Computed values

compound  symmetry  method  result
Be$_{4}$SiN$_{4}$  I2$_{1}$3, No. 199  r²SCAN  cell volume 537.1 Å³; number of atoms in the cell 72
BaYSe2H  P4/mmm  r²SCAN  cell volume (5 atoms) 132.7 Å³
Cu$_{6}$MoTi  P4/mmm, No. 123  PBEsol  cell volume (Z = 1) 101.3 Å³
CdCaTl$_{2}$F$_{6}$  P4/mmm, No. 123  r²SCAN  cell volume (Z = 1) 173.4 Å³
Ti4Au3  I4/mmm  r²SCAN  cell volume 236.3 Å³; number of atoms in the cell 14; volume per atom 16.88 Å³
CrOF$_{3}$ (chromium oxide trifluoride)  Cm, No. 8  r²SCAN+U  cell volume 331.8 Å³; number of formula units Z 4
Ga$_{4}$Pt$_{2}$Sr$_{3}$  C2/m, No. 12  r²SCAN  cell volume 434.3 Å³; number of atoms in the cell 18
CaSe  P63/mmc  PET-OMat-S (machine-learned potential)  cell volume (4 atoms) 107.6 Å³
Al$_{5}$InAs$_{3}$Sb$_{3}$  P3m1, No. 156  MS1  cell volume (Z = 1) 328.7 Å³
BaGe (barium monogermanide)  Cmcm, No. 63  r²SCAN  cell volume 264.9 Å³; number of atoms in the cell 8; volume per atom 33.11 Å³
YBa$_{4}$AsO$_{8}$  Cmmm, No. 65  HSE06  cell volume 449.0 Å³; number of formula units Z 2
Ba2AlTaO6  P4/mmm  SevenNet-0 (machine-learned potential)  cell volume (10 atoms) 132.3 Å³; volume per atom 13.23 Å³
Li$_{4}$Cs$_{2}$PSb  Pmm2, No. 25  PBEsol  cell volume 221.5 Å³; number of formula units Z 1
Li6TaTe3SeI3  R3  r²SCAN  cell volume (hexagonal axes, Z = 3) 1320 Å³; volume per atom 31.43 Å³
Hg$_{6}$PAs$_{3}$  R$\bar{3}$m, No. 166  LDA  cell volume (hexagonal axes) 740.6 Å³; number of formula units Z 3
TiLa$_{2}$ZnO$_{6}$  R$\bar{3}$, No. 148  PBEsol  cell volume (hexagonal axes) 363.1 Å³; number of formula units Z 3; volume per atom 12.10 Å³
In$_{2}$CdNa  Cmcm, No. 63  r²SCAN+rVV10  cell volume 401.6 Å³; number of atoms in the cell 16
BiNbC2  P63mc  rev-vdW-DF2  cell volume 155.2 Å³; number of atoms in the cell 8
TaGe  F$\bar{4}$3m, No. 216  r²SCAN  cell volume 197.3 Å³; number of atoms in the cell 8
monoclinic K2Hg2STeSe  Cm  MACE-MPA-0 (machine-learned potential)  cell volume (14 atoms) 474.1 Å³; volume per atom 33.87 Å³
BC8 tin  -  GFN1-xTB (tight binding)  cell volume (16 atoms) 479.8 Å³
ordered Cd$_{0.25}$Hg$_{0.75}$Se  P$\bar{4}$3m, No. 215  LDA  cell volume 223.8 Å³; number of atoms in the cell 8
Ga$_{3}$P$_{2}$Sb  P3m1, No. 156  LDA  cell volume (Z = 1) 133.4 Å³; volume per atom 22.23 Å³
LuLa$_{3}$Se$_{6}$  Pnnm, No. 58  PBEsol  cell volume 1048 Å³; number of atoms in the cell 40
zinc blende nickel mononitride  -  PBEsol  cell volume (Z = 4) 77.56 Å³
LaLuO$_{3}$ (lanthanum lutetium oxide)  Pmn2$_{1}$, No. 31  r²SCAN+D3(BJ)-ATM  cell volume (20 atoms) 276.6 Å³
GaIn$_{4}$AsSb$_{4}$  Imm2, No. 44  r²SCAN  cell volume 651.1 Å³; number of formula units Z 2
Se (selenium)  Pbam, No. 55  PBE+D3(BJ)  cell volume (4 atoms) 88.12 Å³
SnSi$_{5}$C$_{4}$Ge$_{2}$  P3m1, No. 156  PBE  cell volume 175.3 Å³; number of formula units Z 1; volume per atom 14.61 Å³
La3YN4  Pm-3m  PET-OMat-S (machine-learned potential)  cell volume 142.1 Å³; number of formula units Z 1
B20 NiSi  P213  r²SCAN  cell volume (Z = 4) 88.96 Å³
ZrNF (zirconium nitride fluoride)  P2$_{1}$/c, No. 14  r²SCAN+rVV10  cell volume 150.7 Å³; number of formula units Z 4